Calculated properties

TiZr₃Se₂Te₆ in P2/m, No. 10 was studied in HSE06+D3(BJ), where its DOS within ~0.4 eV of E_F equals 0.222 states/eV per atom.
Within r2SCAN+rVV10, CaBr₂·4H₂O in P-1, No. 2 is found to have a ratio of bulk modulus to shear modulus of 2.11, a longitudinal wave velocity of 4.10 km/s, a transverse acoustic velocity of 2.21 km/s, an average elastic wave velocity v_m of 2.47 km/s, a Debye characteristic temperature of 327 K and a κ_ph,min of 0.94 W m⁻¹ K⁻¹.
ZrZnAg in P4/nmm was studied in MACE-MPA-0 (machine-learned potential), where its frequency of the lowest Γ-point optical mode (negative values denote imaginary frequencies) equals 68.35 1/cm.
Within r2SCAN+rVV10 with HSE06 band edges, N_S in LaSbS₂Br₂ in P2₁/c, No. 14 (site 4e at 0.16 0.67 0.8) is found to have an unpaired electron number in the q = +1 state of 0.00, an unpaired electron number in the q = 0 state of 1 and an unpaired electron number in the q = -1 state of 0.00.
Within hybrid DFT (HSE06), Pt₃Cs₂S₄ in Fmmm, No. 69 is found to have a calculated minimum direct band gap of 2.76 eV, a calculated energy gap including spin-orbit interaction of 2.59 eV and a calculated min. direct gap (incl. SOC) of 2.74 eV.
Within DFT (r2SCAN), Ti2MoPt in Fm-3m is found to have a bulk modulus of 208 GPa.
Within strained cells' levels (r2SCAN, without spin-orbit coupling), ULu₂O₆ in P321, No. 150 (temperature: 900, bands: hse06, carriers: electrons, doping: 19) is found to have a deformation potential Ξ of the conduction band of 0.7 eV.
the interface of AgTaO₃ with KTaO₃, (001) orientation, at the in-plane lattice constant of KTaO₃ was studied in a dielectric-dependent hybrid with spin–orbit coupling (remark: this method failed a lab check: barrier for electrons), where its band offset CBM(KTaO₃) − CBM(AgTaO₃) equals -0.149 eV.
BiSrO₃ in C2/c, No. 15 was studied in DFT (r2SCAN), where its ratio of bulk modulus to shear modulus equals 2.29, its longitudinal wave velocity equals 5.02 km/s, its transverse acoustic velocity equals 2.64 km/s, its average elastic wave velocity v_m equals 2.95 km/s, its Debye characteristic temperature equals 351 K and its κ_ph,min equals 0.92 W m⁻¹ K⁻¹.
Within hybrid DFT (HSE06), IrTl₂F₆ in P-3m1, No. 164 is found to have a calculated band-gap energy of 1.96 eV.
Within HSE06 with spin–orbit coupling, holes in Zr₃SiO₈ in I-42m, No. 121 is found to have a S (300 K, doping 1e+18 cm⁻³) of 713 μV/K, a S (300 K, doping 1e+19 cm⁻³) of 515 μV/K, a S (300 K, doping 1e+20 cm⁻³) of 323 μV/K and a S (300 K, doping 1e+21 cm⁻³) of 164 μV/K.
SrPdRhGe2 in I-4m2 (on the lattice of CaPdRhGe2) was studied in DFT-PBEsol, where its resistivity ρ at 300 K equals 27.4 μΩ·cm.